Simulation summary

At the DFT (PBEsol) level, antifluorite magnesium germanide (Fm$\bar{3}$m) shows a cell volume V (Z = 4) of 257.1 Å³ and a volume per atom of 21.42 Å³.